Calculated properties

## CrAl in #221
CHGNet 0.3.0 (machine-learned potential) results
remark: not the ground state
unit-cell volume (2 atoms): 27.01 Å³
volume per atom: 13.51 Å³

## ZnBeSiO<sub>4</sub> in #82
r2SCAN results
unit-cell volume: 142.1 Å³
number of atoms in the cell: 14

## Mg<sub>6</sub>OsS<sub>6</sub>O<sub>2</sub> in #139
r2SCAN results
unit-cell volume (Z = 2): 504.5 Å³

## NaCuMgF<sub>6</sub> in #149
r2SCAN results
unit-cell volume: 109.9 Å³
number of formula units Z: 1
volume per atom: 12.21 Å³

## CsSn<sub>2</sub>Br<sub>5</sub> in #140
r²SCAN+rVV10 results
unit-cell volume (Z = 4): 1081 Å³

## B<sub>3</sub>P<sub>2</sub>Sb in #156
PET-OMat-S (machine-learned potential) results
unit-cell volume (Z = 2): 167.0 Å³
volume per atom: 13.92 Å³

## hafnium silicon selenide in #129
PBEsol results
unit-cell volume: 105.7 Å³
number of formula units Z: 2

## C<sub>4</sub>H<sub>9</sub>Cl<sub>2</sub>F<sub>3</sub>O<sub>3</sub>PSeSb in #14
rVV10 results
unit-cell volume (96 atoms): 1345 Å³
volume per atom: 14.01 Å³

## CuCd<sub>2</sub>ScTe<sub>4</sub> in #39
HSE06 results
unit-cell volume (Z = 4): 1058 Å³

## calcite-type aluminum orthoborate
r2SCAN results
unit-cell volume (hexagonal axes, 30 atoms): 237.4 Å³

## Be3Zn3P4 in Pmm2
r2SCAN results
unit-cell volume (10 atoms): 158.3 Å³

## Zr<sub>2</sub>RuO<sub>6</sub> in #7
r2SCAN results
unit-cell volume (72 atoms): 799.2 Å³

## CdAl7 in Fm-3m
GAM results
unit-cell volume: 521.6 Å³
number of atoms in the cell: 32

## anti-Ruddlesden-Popper Ba4Sb2O in I4/mmm
r2SCAN results
unit-cell volume (14 atoms): 511.0 Å³

## SrGaSb in P3m1
PET-OMat-S+D3(BJ) (machine-learned potential) results
unit-cell volume: 86.02 Å³
number of atoms in the cell: 3

## scandium dioxide in #12
r2SCAN results
unit-cell volume (12 atoms): 126.5 Å³

## InAlPSb in P-4m2
PBEsol results
unit-cell volume (8 atoms): 216.2 Å³

## WSnS<sub>3</sub>Te in #156
r²SCAN+D3(BJ) results
unit-cell volume: 133.2 Å³
number of formula units Z: 1

## LaAu<sub>5</sub> in #216
r2SCAN results
unit-cell volume (Z = 4): 489.4 Å³

## MnPt<sub>5</sub> in #65
HSEsol results
unit-cell volume: 176.7 Å³
number of atoms in the cell: 12

## silica in #141
r2SCAN results
unit-cell volume (Z = 4): 102.5 Å³

## AuYO<sub>2</sub> in #166
SevenNet-l3i5 (machine-learned potential) results
unit-cell volume (hexagonal axes, Z = 3): 204.9 Å³

## La<sub>4</sub>Y<sub>2</sub>Sn<sub>3</sub>N<sub>2</sub> in #44
r2SCAN results
unit-cell volume (Z = 2): 622.1 Å³

## Au3As in Pm-3m
PBEsol results
unit-cell volume: 114.4 Å³
number of formula units Z: 1